Calculated properties

Formula	Symmetry	Method	Result
Ga1 La1 Se2	R-3m	r2SCAN+rVV10	volume of the conventional unit cell (hexagonal axes, 12 atoms) 349.0 Å³
Cd1 O2 Sn1	Cmc21	rev-vdW-DF2	volume of the conventional unit cell (16 atoms) 245.0 Å³
Al2 O6 Pb1 Zr1	R32	DFT (r2SCAN)	unit-cell volume (hexagonal axes) 313.9 Å³; number of formula units Z 3
Ca1 Ge2 Lu1 Mn1	Cmcm	DFT (r2SCAN)	volume of the unit cell (20 atoms) 422.8 Å³
CoPd2	I4/mmm	DFT (r2SCAN)	cell volume V (Z = 2) 83.04 Å³
Nb1 O4 Sr2	Pbam	r2SCAN+rVV10	unit cell volume 202.7 Å³; number of formula units Z 2; volume per atom 14.48 Å³
Bi4 Se3 Te1	R-3m	DFT (LDA)	conventional cell volume (hexagonal axes) 672.4 Å³; number of formula units Z 3
Cu1 Nb1 Zn2	P4/mmm	HISS	cell volume V 57.57 Å³; number of atoms in the cell 4; volume per atom 14.39 Å³
orthorhombic LaInO3	Pnma	DFT (r2SCAN)	cell volume 281.6 Å³; number of formula units Z 4; volume per atom 14.08 Å³
LaSi3	Pm-3m	hybrid DFT (HSE06)	unit cell volume 78.67 Å³; number of formula units Z 1
lithium gallium selenide	Pna21	DFT (r2SCAN)	cell volume (16 atoms) 375.2 Å³
Mg2SiO4	Cmc21	SCAN+rVV10	unit cell volume (Z = 4) 239.7 Å³; volume per atom 8.561 Å³
O6 P4 S4	I-4c2	r2SCAN+D4	unit-cell volume 1077 Å³; number of atoms in the cell 56
Ca8 Na1 O50 Si10 Sm1 Ti10	P1	r2SCAN+U	unit cell volume (Z = 1) 923.2 Å³
tantalum tetratelluride	P4/mcc	DFT (r2SCAN)	unit cell volume 303.0 Å³; number of atoms in the cell 10
F6 K1 Pd1 Rb2	I4/m	PET-MAD-S 1.6 (machine-learned potential)	unit cell volume (20 atoms) 357.2 Å³; volume per atom 17.86 Å³
Bi1 Ca2 Cr1 O6	Cmc21	DFT (r2SCAN)	unit cell volume 581.2 Å³; number of formula units Z 4; volume per atom 14.53 Å³
Cd1 F5 In1 O1 Zn1	Pna21	r2SCAN+rVV10	conventional cell volume 457.9 Å³; number of formula units Z 4
Pd4 Te1	Fdd2	DFT (PBEsol)	cell volume (Z = 8) 641.3 Å³
Al3 Li7	C2/m	DFT (r2SCAN)	unit cell volume 320.7 Å³; number of atoms in the cell 20
ceria (CeO2)	-	PET-OMat-S (machine-learned potential)	cell volume V 163.1 Å³; number of atoms in the cell 12; volume per atom 13.59 Å³
Bi1 Cr1 S2	C2/m	DFT (r2SCAN)	conventional cell volume 175.2 Å³; number of formula units Z 2; volume per atom 21.90 Å³
Ni1 Pd1 Te1	Pnma	DFT (PBEsol)	unit cell volume 194.2 Å³; number of formula units Z 4
C1 Si3 Sn1	R3m	DFT (r2SCAN)	cell volume (hexagonal axes, Z = 6) 556.5 Å³